Simulation summary

| Crystal | Space group | Theory | Energy of formation [eV per atom] |
|---|---|---|---|
| Ga2InRbI8 | No. 147 | r2SCAN+rVV10 | -0.7 |